Simulation summary

Crystal  Space group  System  Functional  Remark  Result
Hf₃Ba₂O₈  C2/m, #12  substitutional K on the Ba site (K_{Ba})  HSE06  -  trap level E_t − E_v (-1/+1) 0.90 eV; trap depth E_c − E_t (-1/+1) 4.81 eV
amorphous Ga₂O₃  -  substitutional Gd on the Ga site (Gd_{Ga}), mean over sites  r2SCAN  the same calculation in HSE06 failed its lab check; a learned potential made the glass  trap level E_t − E_v (0/+1) -0.01 eV
K₂Rb₂OI₂  I4/mmm, #139  I on the O site (I_{O})  r²SCAN+rVV10 with HSE06 band edges  further charges may be stable  trap level E_t − E_v (0/+1) 2.30 eV; trap depth E_c − E_t (0/+1) 0.14 eV
SrSi₆N₈  Imm2, #44  substitutional C on the N site (C_{N}), site 4d at 0 0.32 0.14  HSE06  -  trap level E_t − E_v (0/+1) 0.19 eV; trap depth E_c − E_t (0/+1) 4.26 eV; trap level E_t − E_v (-1/0) 1.48 eV; trap depth E_c − E_t (-1/0) 2.97 eV
Cu6TaNbSe8  F-43m  F on Se's site, site 16e at 0.12 0.12 0.12  HSE06  -  trap level E_t − E_v (0/+1) 1.66 eV; trap depth E_c − E_t (0/+1) 0.64 eV
BaPdP₂O₈  C2/m, #12  H interstitial defect (Hᵢ)  r²SCAN with HSE06 band edges  further charges may be stable  trap level E_t − E_v (0/+1) 1.51 eV; trap depth E_c − E_t (0/+1) 1.09 eV
α-Al₂O₃  -  substitutional Ga on the Al site (Ga_{Al})  PBE0  -  trap level E_t − E_v (0/+1) 0.54 eV
Ag₄SiO₄  P4₂/n, #86  Ag-site vacancy (V_{Ag})  r²SCAN with HSE06 band edges  further charges may be stable  trap level E_t − E_v (-1/0) 0.50 eV; trap depth E_c − E_t (-1/0) 1.35 eV
Zr₂N₂Se  P6₃/mmc, #194  substitutional S on the N site (S_{N})  r²SCAN with HSE06 band edges  -  trap level E_t − E_v (0/+1) 1.14 eV; trap depth E_c − E_t (0/+1) 0.01 eV
amorphous ZrSiO₄  -  substitutional Bi on the Zr site (Bi_{Zr}), mean over sites  HSE06  this method failed its lab check; a learned potential made the glass  trap level E_t − E_v (-1/+1) 1.42 eV; trap depth E_c − E_t (-1/+1) 4.15 eV
m-HfO₂  -  pair made of substitutional S on the O site and substitutional Lu on the Hf site (S_{O}–Lu_{Hf})  HSE06  Lu_Hf–S_O(+7) may not be converged; the host may rearrange around Lu_Hf–S_O(+5); Lu_Hf–S_O(+5) may not be converged; a level of Lu_Hf–S_O may be missing  trap level E_t − E_v (+5/+7) 0.47 eV; trap depth E_c − E_t (+5/+7) 5.22 eV
BaTe₄O₉  C2/c, #15  O-site vacancy (V_{O}), site 8f at 0.01 0.5 0.06  HSE06  -  trap level E_t − E_v (0/+2) 2.05 eV; trap depth E_c − E_t (0/+2) 2.25 eV